Computed values

formula & symmetry & experimental value & method & remark & result \\
\hline
Cs2CeSe2I2 & No. 139 & - & r2SCAN+rVV10 & - & energy above the hull (EAH) 106 meV/atom; atomization energy per atom 3.77 eV/atom; density 4.61 g/cm³; formation enthalpy with spin-orbit coupling -1.741 eV/atom \\
hexagonal perovskite barium nickelate & - & - & r2SCAN+U & - & energy above the hull (EAH) 0.0 meV/atom; density 6.13 g/cm³ \\
triclinic C$_{20}$H$_{16}$Br$_{2}$CuN$_{8}$O$_{8}$ & P$\bar{1}$, No. 2 & - & r2SCAN+rVV10 & - & energy above the hull (EAH) 239 meV/atom; atomization energy per atom 5.03 eV/atom; density 2.12 g/cm³ \\
neodymium aluminum borate & R32 & density 4.15 g/cm³ (huntite, from lattice constants) & r2SCAN & 4f levels left out & energy above the hull (EAH) 0.0 meV/atom; density 4.15 g/cm³ \\
monoclinic BaCoF$_{6}$ & C2/m, No. 12 & - & r2SCAN+U & - & energy above the hull (EAH) 0.0 meV/atom; density 4.75 g/cm³ \\
tetragonal Ag$_{2}$BeBr$_{4}$ & I$\bar{4}$2m, No. 121 & - & r2SCAN+rVV10 & - & energy above the hull (EAH) 43 meV/atom; atomization energy per atom 3.00 eV/atom; density 4.62 g/cm³ \\
monoclinic TlZnInBr$_{4}$ & P2$_{1}$/m, No. 11 & - & r2SCAN+rVV10 & - & energy above the hull (EAH) 4 meV/atom; atomization energy per atom 2.72 eV/atom; density 5.30 g/cm³; formation enthalpy with spin-orbit coupling -0.893 eV/atom \\
Cs2BaCu2H6 & C2/m & - & r2SCAN & - & energy above the hull (EAH) 101 meV/atom; atomization energy per atom 2.51 eV/atom; density 3.88 g/cm³ \\
triclinic Tl$_{2}$AsHS$_{4}$ & P1, No. 1 & - & r2SCAN+rVV10 & - & energy above the hull (EAH) 44 meV/atom; atomization energy per atom 3.06 eV/atom; density 5.31 g/cm³; formation enthalpy with spin-orbit coupling -0.219 eV/atom \\
triclinic Tc(HF$_{2}$)F$_{4}$ & P$\bar{1}$, No. 2 & - & r2SCAN+rVV10 & - & energy above the hull (EAH) 0.0 meV/atom; atomization energy per atom 3.91 eV/atom; density 3.75 g/cm³ \\
monoclinic La$_{5}$W$_{2}$O$_{12}$ & C2/m, No. 12 & - & r2SCAN+U & - & energy above the hull (EAH) 29 meV/atom; density 7.13 g/cm³ \\
C6H6 & Pbca & - & r2SCAN+rVV10 & - & energy above the hull (EAH) 139 meV/atom; atomization energy per atom 5.04 eV/atom; density 1.17 g/cm³ \\